| crystal | symmetry | system | theory | total magnetic moment per atom [μ_B/atom] |
|---|---|---|---|---|
| HfLiMnS<sub>4</sub> | Imma, orthorhombic | - | DFT (r2SCAN) | 0.00 |
| chalcopyrite ZnSnP2 | I-42d | - | r2SCAN+rVV10 | 0.00 |
| garnet Li<sub>3</sub>Lu<sub>3</sub>O<sub>12</sub>Te<sub>2</sub> | - | - | DFT (r2SCAN) | 0.00 |
| FeMn<sub>2</sub>Si<sub>6</sub> | P4/mmm, tetragonal | - | DFT (r2SCAN) | 0.00 |
| Ge<sub>3</sub>LiN<sub>4</sub> | Pca2<sub>1</sub>, orthorhombic | - | r2SCAN+rVV10 | 0.00 |
| B<sub>2</sub>FeNb<sub>2</sub> | Cmmm, orthorhombic | - | DFT (r2SCAN) | 0.42 |
| ScMnGe | P-62m | - | PBEsol+SOC | 0.88 |
| C<sub>6</sub>FeMnN<sub>6</sub>Rb<sub>2</sub> | Fm-3m, cubic | uniaxially strained by +1% along [111] | DFT (r2SCAN) | 0.06 |